Ca2As3PN8 [P1]; DFT (r2SCAN); theoretical band-gap energy 2.99 eV